- Sc6GaP2S3 (C2/m, no. 12): r2SCAN meta-GGA imaginary part of the dielectric constant due to interband transitions at 0.5 eV 30, imaginary part of the dielectric constant due to interband transitions at 0.75 eV 17, imaginary part of the dielectric constant due to interband transitions at 1 eV 17, imaginary part of the dielectric constant due to interband transitions at 1.25 eV 15, imaginary part of the dielectric constant due to interband transitions at 1.5 eV 13, imaginary part of the dielectric constant due to interband transitions at 2 eV 10
- PbLa2Se4 (I-42d, no. 122): r2SCAN+rVV10 bulk modulus K 64 GPa
- amorphous SnGaMgOx (Sn:Ga:Mg = 71:16:13): r2SCAN+rVV10 (remark: a learned potential made the glass) mass density 6.08 g/cc
- Sr4Cu2WMoO12 (P4/m): r2SCAN meta-GGA centroid of the Sr-projected phonon DOS 124 cm^-1, centroid of the Cu-projected phonon DOS 207 cm^-1, centroid of the W-projected phonon DOS 193 cm^-1, centroid of the Mo-projected phonon DOS 265 cm^-1, centroid of the O-projected phonon DOS 404 cm^-1
- ScZrCu2GeSi (I4mm, no. 107): r2SCAN meta-GGA E_form -0.62 eV/atom
- PtGe2 (P21/c, no. 14): r2SCAN meta-GGA g(E_F) 0.40 per eV per atom
- AgMgCr4Se8 (F-43m), at 600 K: r2SCAN meta-GGA cubic-to-harmonic force ratio in percent at classical thermal displacements 27, Γ_4ph as a percentage of Γ_total for heat-carrying phonons 13, coherences' conductivity κ_C as a percentage of total lattice thermal conductivity 7
- CdMoTeO6 (P-421m), Mo on Te's site: r2SCAN+rVV10 with HSE06 band edges (remark: further charges may be stable) photoluminescence linewidth at 300 K for recombination of a valence-band hole with the defect in charge state +1 0.64 eV